{"formula": "tetragonal AuBSe2", "sg": "I-42d", "xc": "EV93", "remark": "doubtful", "m_h* (harmonic average over directions) [m0]": 0.321}
{"formula": "orthorhombic Mg2ZnCdTi2O8", "sg": "Imm2", "xc": "r2SCAN+D3(BJ)-ATM", "m_h* (harmonic average over directions) [m0]": 0.964}
{"formula": "orthorhombic B3PN2", "sg": "Cmcm", "xc": "GFN1-xTB (tight binding)", "remark": "doubtful: the cells may differ in a second way, such as a distortion that only some of them made, so their differences needn't come from the stated change", "m_h* (harmonic average over directions) [m0]": 0.406}
{"formula": "rhombohedral CdSc2S4", "sg": "R-3m", "xc": "rSCAN", "remark": "doubtful", "m_h* (harmonic average over directions) [m0]": 0.975}
{"formula": "monoclinic Fr3AtI2Br3Cl3", "sg": "Cm", "xc": "r2SCAN", "remark": "doubtful", "m_h* (harmonic average over directions) [m0]": 1.551}
{"formula": "NiPtGeO6", "sg": "Cm", "xc": "rVV10", "m_h* (harmonic average over directions) [m0]": 2.528, "arithmetic mean of the Voigt and Reuss shear moduli [GPa]": 45.44, "E_Hill [GPa]": 114.7, "maximum zone-centre vibrational frequency of the computational cell [1/cm]": 584.6, "mixing enthalpy with respect to C2/m Ni2GeO6 and C2/m Pt2GeO6 [meV atom⁻¹]": 10.23, "isotropic Poisson ratio (VRH)": 0.262}
{"formula": "rhombohedral Mg3CdTeS3", "sg": "R3m", "xc": "vdW-DF3-opt2", "m_h* (harmonic average over directions) [m0]": 0.559, "maximum zone-centre vibrational frequency of the computational cell [1/cm]": 318.9, "mixing enthalpy with respect to P-43m Mg3CdTe4 and P-43m Mg3CdS4 [meV atom⁻¹]": 38.61}
{"formula": "ZnSiPAs", "sg": "Cc", "xc": "TASK", "m_h* (harmonic average over directions) [m0]": 0.256}
{"formula": "triclinic TlPS2TeSe", "sg": "P1", "xc": "SCAN", "m_h* (harmonic average over directions) [m0]": 0.603}
{"formula": "trigonal CaInGeH", "sg": "P3m1", "xc": "LAK", "m_h* (harmonic average over directions) [m0]": 0.462}
{"formula": "Cu2ZnSnO4", "sg": "P-1", "case": "P-1 order", "xc": "r2SCAN", "remark": "doubtful", "m_h* (harmonic average over directions) [m0]": 2.570}
{"formula": "hexagonal CuCNO", "sg": "P6_3mc", "xc": "r2SCAN+D3(BJ)", "remark": "doubtful", "m_h* (harmonic average over directions) [m0]": 2.073}
{"formula": "trigonal ScAlWO6", "sg": "P-31c", "xc": "r2SCAN", "m_h* (harmonic average over directions) [m0]": 0.948}
{"formula": "rhombohedral LaTlTe2", "sg": "R-3m", "xc": "PBEsol", "m_h* (harmonic average over directions) [m0]": 0.252, "arithmetic mean of the Voigt and Reuss shear moduli [GPa]": 17.92, "E_Hill [GPa]": 45.43, "stiffness matrix element C11 [GPa]": 55.06, "stiffness matrix element C12 [GPa]": 16.24}
{"formula": "trigonal B2NP", "sg": "P3m1", "xc": "r2SCAN", "m_h* (harmonic average over directions) [m0]": 0.313}
{"formula": "rhombohedral barium hexafluorohafnate (BaHfF6)", "sg": "R-3m", "xc": "HLE16", "remark": "doubtful", "m_h* (harmonic average over directions) [m0]": 4.217}
{"formula": "monoclinic elemental bromine (Br)", "sg": "C2/m", "xc": "r2SCAN+D3(BJ)", "remark": "doubtful", "m_h* (harmonic average over directions) [m0]": 0.551}
{"formula": "C6H14N2O10", "sg": "P-1", "xc": "rVV10", "remark": "doubtful", "m_h* (harmonic average over directions) [m0]": 3.316}
{"formula": "orthorhombic LuScS2Br2", "sg": "Pmm2", "xc": "rVV10", "m_h* (harmonic average over directions) [m0]": 0.577, "arithmetic mean of the Voigt and Reuss shear moduli [GPa]": 20.00, "E_Hill [GPa]": 48.80, "isotropic Poisson ratio (VRH)": 0.220}
{"formula": "Hf3ZrO8", "sg": "P-1", "xc": "r2SCAN", "m_h* (harmonic average over directions) [m0]": 1.087, "energy relative to the Pm ordering [meV atom⁻¹]": -0.177}
{"formula": "rhombohedral ZnCdC2N4", "sg": "R-3m", "case": "1 + 1 superlattice", "xc": "r2SCAN+D3(BJ)", "remark": "doubtful", "m_h* (harmonic average over directions) [m0]": 0.698}
{"formula": "tetragonal Fr2NiH4", "sg": "I4/mmm", "case": "at 4.5 GPa", "xc": "r2SCAN+rVV10", "remark": "doubtful", "m_h* (harmonic average over directions) [m0]": 6.115}
{"formula": "CaMg2Al2Se6", "sg": "P1", "xc": "PBEsol", "m_h* (harmonic average over directions) [m0]": 1.435, "arithmetic mean of the Voigt and Reuss shear moduli [GPa]": 11.53, "E_Hill [GPa]": 30.82, "maximum zone-centre vibrational frequency of the computational cell [1/cm]": 376.3, "isotropic Poisson ratio (VRH)": 0.337, "polycrystalline longitudinal sound velocity [km/s]": 3.724}
{"formula": "rhombohedral CaCd2Zn2Te5", "sg": "R3m", "xc": "PBEsol", "m_h* (harmonic average over directions) [m0]": 0.357}